First-principles data

r2SCAN+rVV10 gives orthorhombic AuZr3S [Cmcm] a mean free path above which phonons carry half of the heat at room temperature (Boltzmann transport, r²SCAN) of 15.9 nm and a proportion of heat-carrying phonon scattering due to four-phonon interactions in an r2SCAN BTE calculation at room temperature of 6.8 %.